Formula	Space group	Case	Theory	Formation energy [eV/atom]
YCuZn	Imm2	-	r²SCAN	-0.34
rhombohedral ScYSe<sub>2</sub>	R3m, rhombohedral	-	r²SCAN	-1.91
monoclinic magnesium indium selenide (MgIn<sub>2</sub>Se<sub>4</sub>)	C2/m, monoclinic	-	r²SCAN+rVV10	-0.92
CuB5S4	I-4, tetragonal	-	GGA-PBE	-0.11
cubic InNaK<sub>2</sub>H<sub>6</sub>	Fm-3m, cubic	-	r²SCANh	-0.20
triclinic Mg<sub>2</sub>Pb<sub>2</sub>Ag<sub>3</sub>F<sub>11</sub>	P-1, triclinic	-	r²SCAN	-2.51
cubic Cu<sub>4</sub>KSe<sub>4</sub>	Fm-3, cubic	-	r²SCAN+rVV10	-0.38
monoclinic Mn<sub>2</sub>LiKO<sub>4</sub>	C2/m, monoclinic	-	r²SCAN+U+rVV10	-2.03
Bi2Ga4O9	Pbam	-	r²SCAN	-1.84
orthorhombic PtRh<sub>5</sub>B<sub>2</sub>	Pmn2<sub>1</sub>, orthorhombic	-	r²SCAN	-0.21
rhombohedral Au<sub>3</sub>KS<sub>2</sub>	R-3m, rhombohedral	-	HSEsol	-0.44
orthorhombic zinc aluminum telluride (ZnAl<sub>2</sub>Te<sub>4</sub>)	Pmm2, orthorhombic	-	r²SCAN+rVV10	-0.51
orthorhombic GaCsO<sub>2</sub>	Pbca, orthorhombic	-	r²SCAN	-1.98
monoclinic Zr<sub>2</sub>GaLu<sub>3</sub>F<sub>20</sub>	C2, monoclinic	-	r²SCAN	-3.99
tetragonal TlCs<sub>2</sub>H<sub>2</sub>	P4/nmm, tetragonal	-	r²SCAN	-0.14
orthorhombic Rh<sub>5</sub>Ca<sub>2</sub>B<sub>4</sub>	Fmmm, orthorhombic	-	r²SCAN	-0.69
monoclinic NbHf<sub>2</sub>LaO<sub>8</sub>	P2, monoclinic	without spin polarization	r²SCAN	-3.54
CaLaAl2	Ama2	-	r²SCAN	-0.34
trigonal Pt<sub>3</sub>Th<sub>3</sub>As<sub>4</sub>	P3m1, trigonal	-	r²SCAN+rVV10	-1.13
tetragonal sodium zinc orthosilicate (Na<sub>2</sub>ZnSiO<sub>4</sub>)	I-4, tetragonal	-	HSE06	-2.22
trigonal PdAg<sub>2</sub>Br<sub>6</sub>	P-31c, trigonal	-	r²SCAN+rVV10	-0.36
tetragonal PdFeLi<sub>2</sub>O<sub>4</sub>	I-4m2, tetragonal	-	r²SCAN	-1.51
orthorhombic PtK<sub>2</sub>O<sub>2</sub>	Immm, orthorhombic	-	r²SCAN+rVV10	-1.24
rhombohedral potassium tetrathioantimonate (K<sub>3</sub>SbS<sub>4</sub>)	R3c, rhombohedral	-	r²SCAN	-1.07
orthorhombic Ni<sub>4</sub>ZrHfSi<sub>4</sub>	Cmmm, orthorhombic	-	GGA-PBEsol	-0.87
monoclinic HgPb<sub>2</sub>O<sub>2</sub>Cl<sub>2</sub>	C2/m, monoclinic	-	HSE06+D3	-1.05
monoclinic CrCoLa<sub>2</sub>O<sub>6</sub>	P2<sub>1</sub>/c, monoclinic	-	r²SCAN+U	-2.87
Mo2O6·H2O	R3	-	r²SCAN	-1.78
DyNbN2	P63/mmc	-	r²SCAN	-1.68
rhombohedral Mo<sub>2</sub>TaC<sub>2</sub>	R-3m, rhombohedral	-	r²SCAN	-0.29
monoclinic Fe<sub>2</sub>Mn<sub>3</sub>Se<sub>6</sub>	C2, monoclinic	-	r²SCAN	-0.65
orthorhombic FeAgOF<sub>2</sub>	Imma, orthorhombic	-	r²SCAN	-1.69